Simulation summary

compound & symmetry & case & theory & workfunction [eV] \\
\hline
RhSn4 & P3121 & (0001) face, top layer half a plane of Sn, then Sn & DFT-r2SCAN & 4.44 \\
β′-AgZn & Pm-3m & (111) surface, ending in Zn over Ag & DFT-r2SCAN & 4.25 \\
Ti3B2 & P4/mbm & (110) face & DFT-r2SCAN & 3.20 \\
LaCo6Si4 & P-6m2 & (0001) face, top layer Co3Si3, then LaCo3Si & DFT-r2SCAN & 4.65 \\
Sr4Pd5P5 & Cmcm & (001) surface, ending in Sr (out of Sr4Pd) over Pd4P5, Sr4Pd and Pd4P5 & DFT-r2SCAN & 2.89 \\
mohite (Cu2SnS3) & - & (110) face, top layer S, then Cu & DFT-r2SCAN & 5.76 \\
Ca5MgIn4 & P4/mmm & (100) face, top layer In (out of MgIn4), then 5 Ca & DFT-r2SCAN & 3.29 \\
Mg4GaSn & - & (101) surface slab, about 11 Å thick ({111} on the underlying cubic axes), with Cd for the outermost Mg & DFT-PBEsol & 4.34 \\
Hf3SiN & Cmcm & (100) face, top layer Hf3SiN, then Hf3SiN & DFT-r2SCAN & 3.45 \\
Ta3Si & P42/n & (110) surface, ending in Ta over Ta and TaSi & DFT-r2SCAN & 3.75 \\
PbPtTe & P213 & (201) surface & DFT-r2SCAN & 4.45 \\
β1-NiZn & P4/mmm & (100) face, top layer Ni, then Zn & DFT-r2SCAN & 4.30 \\
ScB2C2 & Pbam & (001) face, top layer B2C2, then Sc & DFT-r2SCAN & 5.58 \\
AgIn2AsS2 & I-4m2 & (100) face, top layer AgIn2AsS2, then AgIn2AsS2 & r2SCAN+rVV10 & 4.80 \\
Ho2Al & Pnma & (100) surface, ending in half a plane of Ho over Ho and Al & DFT-r2SCAN & 3.05 \\
Ba2CaPt7B2 & R-3m & (0001) surface, ending in Pt over Ba & DFT-r2SCAN & 2.89 \\
ordered Hf1.5Ti0.5Pd & P4mm & (110) face, 4.6 Å film & r2SCAN+SOC & 4.07 \\
orthorhombic CoTe2 & Pnnm & (110) surface & DFT-r2SCAN & 5.09 \\
Mg2Ni3Ga & R-3m & (0001) surface, ending in Ga over Mg & DFT-r2SCAN & 4.19 \\
Sc6GeS5 & C2/m & (10-1) face, top layer Sc6GeS5, then Sc6GeS5 & DFT-r2SCAN & 2.99 \\
NdNiAl & P-62m & (0001) face, top layer Nd3Ni, then Ni2Al3 & DFT-r2SCAN & 3.06 \\
Y2IrNi & P21/m & (010) face, 4.1 Å film & vdW-DF & 2.62 \\
Fe3N2 & Pnma & (001) surface, 16.5 Å film & DFT-r2SCAN & 4.55 \\
Ca5LaN4 & C2/m & (100) surface, 7.6 Å film & v2-sregTM & 3.24 \\